DFT results

With DFT (r2SCAN), we obtain for CdZn3MgTe5 (No. 1) a conventional cell volume of 308.3 Å³, a number of formula units Z of 1 and a volume per atom of 30.83 Å³.

With hybrid DFT (HSE06), we obtain for Ca2Ni2Cu (Immm) a conventional cell volume (10 atoms) of 186.7 Å³.

Calculations on CsAu3Te2 (P-3m1) with r²SCAN+rVV10 yield a cell volume of 199.7 Å³, a number of formula units Z of 1 and a volume per atom of 33.29 Å³.

With DFT (r2SCAN), we obtain for Co24Fe7As (No. 221) a volume of the unit cell of 355.5 Å³, a number of atoms in the cell of 32 and a volume per atom of 11.11 Å³.

With DFT (r2SCAN), we obtain for GaNi2O4 (No. 227) a conventional cell volume of 549.4 Å³ and a number of atoms in the cell of 56.

Calculations on β-manganese monoboride with PET-OMat-S (machine-learned potential) yield a conventional cell volume (8 atoms) of 67.04 Å³.

Calculations on LuLF (No. 88) with optB88-vdW yield a cell volume V (Z = 4) of 280.1 Å³.

Calculations on AuPd2W (No. 166) with hybrid DFT (HSE06) yield a unit cell volume (hexagonal axes) of 188.0 Å³ and a number of atoms in the cell of 12.

Calculations on C-type lutetium disilicate with DFT (r2SCAN) yield a cell volume (Z = 2) of 275.9 Å³.

Calculations on Sn4Cd2SeTe5 (P3m1) with PET-OMat-S (machine-learned potential) yield a unit cell volume (12 atoms) of 367.6 Å³.

Calculations on Mo2Ba3O9 (No. 15) with HSEsol yield a volume of the conventional unit cell (Z = 4) of 775.0 Å³ and a volume per atom of 13.84 Å³.

With hybrid DFT (HSE06), we obtain for Hg2GeS4 (No. 121) a conventional cell volume (14 atoms) of 359.7 Å³.

With DFT (r2SCAN), we obtain for Nb4Tl4O13 (No. 216) a unit cell volume (84 atoms) of 1201 Å³.

Calculations on LiNaN2 (No. 62) with DFT (r2SCAN) yield a volume of the unit cell of 178.4 Å³ and a number of formula units Z of 4.

With DFT-PBEsol, we obtain for Co3TaTi2 (No. 8) a cell volume V (Z = 4) of 315.2 Å³.

Calculations on Al6C3N2 (No. 166) with DFT (r2SCAN) yield a volume of the unit cell (hexagonal axes, Z = 3) of 356.4 Å³.